Computed values

| Compound | Symmetry | Theory | Optical absorption per unit volume of a small spherical particle in water between 400 and 700 nm [μm²/μm³] | Optical absorption per unit volume of a small spherical particle in water between 700 and 1350 nm [μm²/μm³] |
|---|---|---|---|---|
| TiNb<sub>5</sub>Pt<sub>2</sub> | P-4m2 | DFT (r2SCAN) | 10 | 2.9 |
| EuMn2O5 | Pbam | r2SCAN+U | 6.7 | 1.6 |
| La<sub>2</sub>YGaC | P4/mmm | DFT (r2SCAN) | 18 | 5.1 |
| CoPd<sub>2</sub>Ag | R-3m | DFT (r2SCAN) | 16 | 4.5 |
| AuZn<sub>2</sub> | Pnma | DFT (r2SCAN) | 15 | 2.5 |
| nonacobalt octasulfide | Fm-3m | DFT (r2SCAN) | 13 | 4.3 |
| Nb<sub>4</sub>Re | R-3m | DFT (r2SCAN) | 11 | 3.9 |
| lanthanum manganite | P6<sub>3</sub>/mmc | r2SCAN+U | 5.4 | 3.8 |
| BaZn<sub>2</sub>In<sub>2</sub> | I4/mmm | DFT (r2SCAN) | 16 | 7.1 |
| NdMgNi<sub>4</sub>H<sub>7</sub> | F-43m | DFT (r2SCAN) | 18 | 7.7 |
| Nd3Te4 | I-43d | r2SCAN+rVV10 | 6.3 | 6.3 |
| Ni2Pd2SnSi | P4mm | DFT (r2SCAN) | 16 | 4.4 |
| CaTiPd<sub>2</sub> | P4/mmm | DFT (r2SCAN) | 24 | 4.9 |
| CuIBr | P21/c | r2SCAN+U+rVV10 | 30 | 4.5 |
| Mg6CuAg | I4/mmm | DFT (r2SCAN) | 6.7 | 2.1 |
| CaNiAl<sub>6</sub> | P4/mmm | DFT (r2SCAN) | 11 | 6.7 |